[MACE-MPA-0 (machine-learned potential)] Ti3MoCo2 [P4/mmm]: unit cell volume = 84.53 Å³, number of atoms in the cell = 6
[r2SCAN] intermetallic La3Al4 [Cmcm, #63]: cell volume (Z = 4) = 789.9 Å³, volume per atom = 28.21 Å³
[PBEsol] La2Ni8AlGa [P-6m2]: unit cell volume = 173.4 Å³, number of formula units Z = 1, volume per atom = 14.45 Å³
[rVV10] SnC2O4 [C2/c]: unit cell volume (28 atoms) = 377.3 Å³
[SevenNet-0 (machine-learned potential)] Na2Li2PtO4 [C2/m]: cell volume V = 211.3 Å³, number of atoms in the cell = 18
[PET-OMat-S (machine-learned potential)] cobalt monoboride [P-6m2, #187]: cell volume (2 atoms) = 16.67 Å³
[LDA] L12 PtPd3 [Pm-3m, #221]: unit cell volume = 57.08 Å³, number of atoms in the cell = 4
[r2SCAN] orthorhombic calcium hafnate: unit cell volume (Z = 4) = 253.8 Å³, volume per atom = 12.69 Å³
[PBEsol] Zr2InAl [I-4m2]: unit cell volume = 163.9 Å³, number of atoms in the cell = 8, volume per atom = 20.49 Å³
[r2SCAN] ScInTe3 (scandium indium telluride) [Cmc21, #36]: unit cell volume = 688.0 Å³, number of formula units Z = 4
[r2SCAN+rVV10] CaAg2SnO4 (calcium silver tin oxide) [C2/c, #15]: conventional cell volume (32 atoms) = 478.1 Å³
[PET-OMat-S (machine-learned potential)] CdZn3Se3Te [P3m1, #156]: cell volume V = 212.4 Å³, number of formula units Z = 1
[MACE-MPA-0 (machine-learned potential)] intermetallic Sc4PtIn3 [P4/mmm, #123]: unit cell volume (Z = 1) = 172.7 Å³
[PBEsol] Cu2RhTi2Al [I4/mmm]: unit cell volume = 328.4 Å³, number of atoms in the cell = 24, volume per atom = 13.68 Å³
[PBE] BaSrHf2O6 (barium strontium hafnium oxide) [Fm-3m, #225]: volume of the conventional unit cell (40 atoms) = 584.6 Å³, volume per atom = 14.62 Å³
[PBEsol] Nowotny–Juza lithium zinc arsenide: cell volume V = 203.6 Å³, number of atoms in the cell = 12
[HSE06+D3] H5NF2 [Imm2, #44]: conventional cell volume (16 atoms) = 135.8 Å³, volume per atom = 8.488 Å³
[SevenNet-0 (machine-learned potential)] intermetallic Nb2IrZn [P4/mmm, #123] (remark: doubtful: it relaxed to a cell whose proportions differ from the given one's by over 8%): cell volume (4 atoms) = 65.98 Å³
[r2SCAN] AuBi3O6 (gold bismuth oxide) [P2/m, #10]: unit cell volume = 154.9 Å³, number of formula units Z = 1, volume per atom = 15.49 Å³
[PBEsol] intermetallic Ca3Pd2Au [P4/mmm, #123]: cell volume (Z = 1) = 128.9 Å³
[r2SCAN] La3Y2ScO9 (lanthanum yttrium scandium oxide) [P3m1, #156]: unit cell volume = 218.4 Å³, number of formula units Z = 1
[r2SCAN+rVV10] Bi23MoAs7Te24Se [Cm, #8]: unit-cell volume = 3732 Å³, number of formula units Z = 2
[SevenNet-0 (machine-learned potential)] ZnSbAsO [P4/nmm, #129]: unit-cell volume (Z = 2) = 144.4 Å³
[PBE] Cd2HgSeTe2 [P3m1, #156]: cell volume (6 atoms) = 204.3 Å³, volume per atom = 34.04 Å³
[LDA] AuBiAs (gold bismuth arsenide) [P3m1, #156]: unit-cell volume = 67.85 Å³, number of atoms in the cell = 3
[LDA] intermetallic Pt2CuAl [Pmmm, #47]: unit cell volume (Z = 1) = 53.23 Å³
[r2SCAN] Co5Pt2 [C2/m]: unit cell volume = 172.2 Å³, number of atoms in the cell = 14
[r2SCAN] intermetallic Ca3Ag4Au3 [P21/m, #11]: unit-cell volume (Z = 6) = 1313 Å³, volume per atom = 21.89 Å³
[PBEsol] thallium bismuth sulfide [R3m, #160]: cell volume (hexagonal axes, Z = 3) = 317.0 Å³, volume per atom = 26.41 Å³
[PBE+U] Mn6O7F5 [Cm, #8]: conventional cell volume = 416.9 Å³, number of atoms in the cell = 36
[SCAN] α-titanium: unit-cell volume = 34.36 Å³, number of atoms in the cell = 2, volume per atom = 17.18 Å³
[PBE] lanthanum scandate [P3m1, #156]: unit-cell volume = 70.94 Å³, number of formula units Z = 1